ZrNi2Pt [Cmcm] by r²SCAN => mean Bader charge (Zr) 1.75 e, mean Bader charge (Ni) -0.28 e, mean Bader charge (Pt) -1.19 e
AgTeSe4 [P2/c] by r²SCAN+rVV10 => bulk modulus 39 GPa
BaScO(AsO4) [C2/c] by r²SCAN => r2SCAN gap without the coupling 3.62 eV
cubic Ba2CoO6Re [Fm-3m] by r²SCAN+U => shear modulus 63 GPa, Young's modulus 165 GPa
tetragonal yttrium dicarbide [I4/mmm] by r²SCAN => resistivity rise at 300 K 0.40 % per K, resistivity at 77 K 1.9 μΩ cm, resistivity of 8nm wire along best of three axes at 300 K 18 μΩ cm, current weighted mean free path at 300 K 7.7 nm, Drude lifetime at 300 K 7.0 fs, electronic thermal conductivity by Wiedemann Franz at 300 K 51 W/(m K)
triclinic Cl9TeW [P-1] by r²SCAN+U+rVV10 => gap slope with pressure -78.8 meV/GPa, theoretical gap slope with log volume 1.07 eV, theoretical least direct gap slope with log volume 1.23 eV, log moment slope with log volume -0.02, hydrostatic bulk modulus 13.6 GPa
monoclinic AgCa6In5 [P2/m] by r²SCAN => states at the Fermi level per eV per atom of its element (Ca 3d) 0.39, states at the Fermi level per eV per atom of its element (Ag 4d) 0.037, states at the Fermi level per eV per atom of its element (In 5s) 0.048, states at the Fermi level per eV per atom of its element (In 5p) 0.60
tetragonal FeMgSn4 [I4/mcm] by r²SCAN => bulk modulus 56 GPa